{"compound": "BeZnSe2", "space_group": "I-42d, tetragonal", "method": "r²SCAN", "rms displacement of Zn along c at 298 K [angstrom]": 0.102, "u_rms,⊥c(Zn, 298 K) [angstrom]": 0.099, "rms displacement of Be along c at 298 K [angstrom]": 0.097, "u_rms,⊥c(Be, 298 K) [angstrom]": 0.098, "rms displacement of Se along c at 298 K [angstrom]": 0.083, "u_rms,⊥c(Se, 298 K) [angstrom]": 0.082}